Computed values

compound, space group, functional, result
CdAl2SnO6, P-6m2, PBEsol, volume of the conventional unit cell (10 atoms) 122.7 Å³
ordered Sr0.5Ca0.5SnO3, P4/mmm, r2SCAN, volume of the conventional unit cell 132.4 Å³; number of atoms in the cell 10; volume per atom 13.24 Å³
Cs2Sc2PaSe6, C2/m, r2SCAN+rVV10, volume of the conventional unit cell (Z = 2) 711.5 Å³
TaNbO4Br2, Cm, HSE06+D3, volume of the conventional unit cell 283.8 Å³; number of formula units Z 2